- monoclinic AlGa2N2P [C2]: r2SCAN meta-GGA unit cell volume (Z = 2) 165.6 Å³
- tetragonal La-Pt-Al compound LaPt5Al2 [I4/mmm]: HSE06 hybrid DFT unit cell volume (Z = 2) 264.2 Å³, volume per atom 16.51 Å³
- trigonal Ba3HfO9SnTi [P3m1]: vdW-DF-cx volume of the conventional unit cell 208.0 Å³, number of atoms in the cell 15
- monoclinic AlBiClS4Sb [Cm]: SevenNet-l3i5+D3(BJ) (machine-learned potential) cell volume V 341.8 Å³, number of formula units Z 2
- Pt5Cu [P-62m]: SCAN+rVV10 volume of the conventional unit cell (Z = 1) 85.83 Å³, volume per atom 14.31 Å³
- MgMnGe2O6 [P-3m1]: r2SCAN+U unit cell volume 107.3 Å³, number of atoms in the cell 10, volume per atom 10.73 Å³
- tetragonal Co-Cu-Al compound Co2CuAl2 [I4mm]: PET-OMat-S (machine-learned potential) cell volume 117.9 Å³, number of atoms in the cell 10
- orthorhombic cesium potassium aluminum arsenide (CsK2AlAs2) [Ibam]: r2SCAN+rVV10 volume of the conventional unit cell (24 atoms) 799.4 Å³, volume per atom 33.31 Å³
- monoclinic CaClO2Tl [P2_1/m]: r2SCAN meta-GGA unit cell volume (Z = 2) 212.4 Å³
- orthorhombic Pt-Cd-Sn compound Pt3Cd3Sn2 [Pmm2]: DFT (PBEsol) unit cell volume 153.5 Å³, number of atoms in the cell 8
- hexagonal indium sulfide (InS) [P6_3/mmc]: DFT-LDA cell volume (Z = 4) 198.9 Å³
- HfNbP2 [P-6m2]: MACE-MPA-0 (machine-learned potential) cell volume V 134.5 Å³, number of formula units Z 2, volume per atom 16.81 Å³
- hexagonal titanium tungsten nitride (Ti2W3N6) [P6_3/mcm]: r2SCAN meta-GGA unit cell volume 231.7 Å³, number of atoms in the cell 22
- orthorhombic BOTi3 [Pnma]: DFT (PBEsol) conventional cell volume (20 atoms) 225.0 Å³
- tetragonal Mo-Ru-Ni compound Mo2RuNi [P4/mmm]: r2SCAN+rVV10 unit-cell volume 54.41 Å³, number of atoms in the cell 4
- monoclinic AsKS2 [Cc]: r2SCAN+rVV10 volume of the unit cell (16 atoms) 490.7 Å³